Compound & Space group & System & Functional & Remark & Result & experiment \\
\hline
PtNiCu2Al6 & P3m1 & +1% biaxial strain in the (0001) plane, other dimensions held & r2SCAN & - & DOS within ~0.2 eV of E$_{F}$ 0.183 states/eV per atom; energy relative to the unstrained structure 2.795 meV/atom; average of the two in-plane principal stresses (tension taken as positive) 3.076 GPa & - \\
Mo$_{8}$NbTa & P4/m & -1% isotropic strain within the (100) plane & PBEsol & - & DOS within ~0.2 eV of E$_{F}$ 0.508 states/eV per atom; energy relative to the unstrained structure 4.418 meV/atom; average of the two in-plane principal stresses (tension taken as positive) -4.532 GPa & - \\
Ni$_{3}$Fe$_{7}$ & - & (100)-oriented slab, thickness ≈ 13 Å, indexed as {110} in the underlying cubic cell & PBEsol & - & DOS within ~0.2 eV of E$_{F}$ 1.175 states/eV per atom; spin polarization near the Fermi level -31.60 %; max. atomic spin moment m$_{s}$ 2.909 μ_B & - \\
TiP & Fm-3m & on the lattice of ScP & BLYP & - & DOS within ~0.2 eV of E$_{F}$ 1.039 states/eV per atom; average Fermi velocity 3.627 10⁵ m/s; arithmetic mean of the Voigt and Reuss shear moduli 44.21 GPa; Young's modulus (Voigt–Reuss–Hill average) 102.7 GPa; single-crystal elastic constant C11 103.2 GPa; single-crystal elastic constant C12 24.17 GPa & - \\
Zn$_{6}$Cu$_{5}$Pd (010) & Cmmm & thickness t = 5.7 Å & SG4 & - & DOS within ~0.2 eV of E$_{F}$ 0.346 states/eV per atom & - \\
Mo$_{2}$ZrTaP$_{4}$ & Pmm2 & using the TaNbMo$_{2}$P$_{4}$ cell parameters & mBEEF & - & DOS within ~0.2 eV of E$_{F}$ 0.318 states/eV per atom & - \\
SrAlBr6 & Fm-3m & - & rSCAN & - & DOS within ~0.2 eV of E$_{F}$ 1.139 states/eV per atom & - \\
FePb & P6/mmm & - & HSE06 & - & DOS within ~0.2 eV of E$_{F}$ 0.313 states/eV per atom; spin polarization near the Fermi level 2.56 %; max. atomic spin moment m$_{s}$ 3.139 μ_B & - \\
Ga3NAs2 & Imm2 & - & HSE06 & - & DOS within ~0.2 eV of E$_{F}$ 0.010 states/eV per atom & - \\
L10 FePt & P4/mmm & at 3 GPa & GW (G0W0 from PBEsol) & - & DOS within ~0.2 eV of E$_{F}$ 0.689 states/eV per atom; spin polarization near the Fermi level -51.30 % & - \\
InPd$_{5}$ & Cmmm & - & PBEsol & - & DOS within ~0.2 eV of E$_{F}$ 0.916 states/eV per atom & - \\
PbGe & Cm & on the lattice of SnGe & LDA & - & DOS within ~0.2 eV of E$_{F}$ 0.373 states/eV per atom & - \\
RuTa$_{8}$ & I4/mmm & -3% isotropic strain within the (100) plane & r2SCAN & - & DOS within ~0.2 eV of E$_{F}$ 0.913 states/eV per atom; energy relative to the unstrained structure 31.71 meV/atom; average of the two in-plane principal stresses (tension taken as positive) -9.815 GPa & - \\
HfTeSe & C2/m & - & LDA & - & DOS within ~0.2 eV of E$_{F}$ 0.128 states/eV per atom & - \\
Ga$_{2}$AgAu$_{2}$ & P$\bar{3}$m1 & - & r2SCAN-L & - & DOS within ~0.2 eV of E$_{F}$ 0.301 states/eV per atom & - \\
zirconium(II) oxide (ZrO) & Fm$\bar{3}$m & using the ZrC cell parameters & MS0 & - & DOS within ~0.2 eV of E$_{F}$ 0.528 states/eV per atom; average Fermi velocity 7.026 10⁵ m/s & - \\
Al$_{4}$Pt$_{4}$Ba (001) & I4/m & thickness t = 9.2 Å & r2SCAN & doubtful & DOS within ~0.2 eV of E$_{F}$ 0.509 states/eV per atom & - \\
SnPd$_{5}$P & P4/mmm & - & HSE06 & - & DOS within ~0.2 eV of E$_{F}$ 0.372 states/eV per atom & - \\
Sn$_{2}$AgNi$_{2}$Pd & Cmmm & - & HSE06 & - & DOS within ~0.2 eV of E$_{F}$ 0.391 states/eV per atom; arithmetic mean of the Voigt and Reuss shear moduli 37.33 GPa; Young's modulus (Voigt–Reuss–Hill average) 100.9 GPa; Poisson's ratio (Hill) 0.351; isotropic aggregate V$_{P}$ 4.302 km s⁻¹; transverse sound velocity v$_{t}$ of the polycrystalline aggregate 2.059 km s⁻¹ & - \\
Mo$_{5}$Nb$_{2}$ & C2/m & -3% isotropic strain within the (001) plane & PBEsol & - & DOS within ~0.2 eV of E$_{F}$ 0.528 states/eV per atom; energy relative to the unstrained structure 42.37 meV/atom; average of the two in-plane principal stresses (tension taken as positive) -14.76 GPa & - \\
Ru2PtAl3 & P4/mmm & at 20 GPa & HSE06 & - & DOS within ~0.2 eV of E$_{F}$ 0.189 states/eV per atom & - \\
GaCuBaGe$_{2}$ & I$\bar{4}$m2 & using the BaAgGaGe$_{2}$ cell parameters & AM05 & - & DOS within ~0.2 eV of E$_{F}$ 0.337 states/eV per atom & - \\
PtCu$_{2}$Ni & P4/mmm & using the NiCu$_{2}$In cell parameters & r2SCAN & - & DOS within ~0.2 eV of E$_{F}$ 1.007 states/eV per atom; average Fermi velocity 3.234 10⁵ m/s; spin polarization near the Fermi level -50.30 %; max. atomic spin moment m$_{s}$ 0.522 μ_B & - \\
GaMn$_{3}$ & Fm$\bar{3}$m & - & r2SCAN & not the ground state & DOS within ~0.2 eV of E$_{F}$ 0.940 states/eV per atom; average Fermi velocity 3.410 10⁵ m/s; spin polarization near the Fermi level -59.79 %; max. atomic spin moment m$_{s}$ 3.901 μ_B & GaMn3 (D0_22, I4/mmm): ordered moment 3.29 μB (for Mn, 2b site, total magnitude, tilted 21 deg from c-axis, neutron diffraction) \\
SnGaMn & I4mm & - & TASK & not the ground state & DOS within ~0.2 eV of E$_{F}$ 0.616 states/eV per atom; average Fermi velocity 6.736 10⁵ m/s; spin polarization near the Fermi level -41.58 %; max. atomic spin moment m$_{s}$ 3.503 μ_B & - \\
InPdU (10$\bar{1}$0) & P$\bar{6}$2m & thickness t = 12.4 Å & LDA & - & DOS within ~0.2 eV of E$_{F}$ 2.461 states/eV per atom; spin polarization near the Fermi level 73.54 %; max. atomic spin moment m$_{s}$ 2.230 μ_B & - \\
AlYSi & P$\bar{6}$m2 & - & HISS & - & DOS within ~0.2 eV of E$_{F}$ 0.142 states/eV per atom & - \\
NbRuGe & P-6m2 & - & SCAN & - & DOS within ~0.2 eV of E$_{F}$ 0.454 states/eV per atom; average Fermi velocity 6.166 10⁵ m/s & - \\
HfY$_{2}$O$_{3}$ & I4/mmm & - & revTPSS & - & DOS within ~0.2 eV of E$_{F}$ 0.446 states/eV per atom & - \\
Pt$_{3}$AlTa & Cmcm & using the TaAlRu$_{3}$ cell parameters & r2SCAN+SOC & - & DOS within ~0.2 eV of E$_{F}$ 0.414 states/eV per atom & - \\
PdTa$_{2}$ (110) & Fmmm & thickness t = 13.8 Å & PBEsol & - & DOS within ~0.2 eV of E$_{F}$ 0.825 states/eV per atom & - \\
BiCsN (010) & C2/m & thickness t = 8.1 Å & vdW-DF3-opt2 & - & DOS within ~0.2 eV of E$_{F}$ 0.773 states/eV per atom & - \\